When a sheet of NiTa2S6 (C2/m) (1 layer) is calculated with PBEsol+DMFT, the largest long-lived d-shell local moment in the paramagnetic state is 0.037 Bohr magnetons, the largest instantaneous d-electron local moment is 0.983 Bohr magnetons and the ratio of the quasiparticle effective mass to the band mass is 1.025. We ran r2SCAN meta-GGA on ordered Ni3Sb0.8As0.2 (P4/mmm) and found that its computed E_gap with SO coupling is 0.00 eV. When Na5Gd4Si4O16F (I-4) is calculated with r2SCAN meta-GGA, the conduction-band density-of-states effective mass is 48 m_0, the effective density of states in the conduction band at 300 K is 8.4e+21 cm^-3, the CB1–CB2 separation within the CBM spin channel is 0.00 eV, the hole eff. mass is 12 m_0, the hole DOS effective mass is 13 m_0 and the effective density of states in the valence band at 300 K is 1.1e+21 cm^-3. When YSc2N3 (Immm) is calculated with r2SCAN meta-GGA, the static dielectric constant κ is 99.7. When CsCrTe2O8 (P-3) is calculated with r2SCAN meta-GGA, the distance between the nearest tellurium and oxygen atoms is 1.80 angstrom, the distance between the nearest chromium and oxygen atoms is 1.97 angstrom and the distance between the nearest cesium and oxygen atoms is 3.21 angstrom. When Zr3Ti3Ge2Si (P-62m) is calculated with r2SCAN meta-GGA, the ε″ (interband, 0.5 eV) is 46, the ε″ (interband, 0.75 eV) is 34, the ε″ (interband, 1 eV) is 29, the ε″ (interband, 1.25 eV) is 29, the ε″ (interband, 1.5 eV) is 39 and the ε″ (interband, 2 eV) is 18. When V2Pt3(1 1 0) surface (I4/mmm) (3.8 Å thick film) is calculated with HSEsol, the computed energy band gap is 0.00 eV. We ran r2SCAN meta-GGA on Cu2SiTe2Se (Cmc21) and found that its volume is 24.1 Å^3/atom. When Ru2VO7 (P2/c) is calculated with PET-OMat, harmonic, on a structure that the potential relaxed and DFT didn't, the minimum optical mode frequency at Γ from a machine-learning force field (MLFF, imaginary modes negative) is 52 cm^-1, the highest Γ-point phonon frequency without LO-TO splitting (machine-learning potential) is 869 cm^-1, the lowest cell-doubling zone-boundary phonon frequency (MLIP, imaginary modes shown as negative) is 31 cm^-1, the largest imaginary phonon frequency from a machine-learning potential (given as negative, 0 if none) is 0 cm^-1, the upper limit of the phonon spectrum predicted by an ML potential is 887 cm^-1 and the mean phonon frequency ⟨ω⟩ (MLIP) is 387 cm^-1. When RaSrBiCmO6 (P-1) is calculated with r2SCAN meta-GGA, the average Bader volume of Ra is 25.9 Å³, the average Bader volume of Sr is 18.2 Å³, the average Bader volume of Bi is 12.7 Å³, the average Bader volume of Cm is 16.5 Å³ and the average Bader volume of O is 15.0 Å³. We ran r2SCAN meta-GGA on the Cu–Sb antisite pair in epsilon-Cu3Sb (charge: 0) and found that its energy cost of swapping two nearby atoms is 0.85 eV. When Li3BaTcN3 (R-3) is calculated with r2SCAN meta-GGA, the average Li Bader charge is 0.87 e, the average Ba Bader charge is 1.31 e, the average Tc Bader charge is 1.07 e and the average N Bader charge is -1.66 e. We ran r2SCAN meta-GGA on Cu4AgZn5 (P4/mmm) and found that its unscreened plasma frequency is 8.82 eV, its Fermi velocity vF (rms) is 12.9 ×10⁵ m/s, its ρλ is 8.33 ×10⁻¹⁶ Ω m², its lowest plasma frequency ωp is 8.14 eV, its maximum Drude plasma frequency is 9.14 eV and its ρλ along the most favorable axis is 7.65 ×10⁻¹⁶ Ω m². When Sr2MnGe2O7(1 1 0) surface (P-421m) (terminated by a half layer of Mn, with 2 O beneath) is calculated with r²SCAN+U, the surface energy σ is 1.06 J/m². We ran r2SCAN meta-GGA on gamma-Li3PO4(2 1 0) surface (Li-terminated, with O and Li beneath) and found that its surface energy σ is 0.57 J/m². We ran r2SCAN meta-GGA on Pd8AgBi2 (C2/m) and found that its DOS(EF) (with SOC) is 0.39 per eV per atom.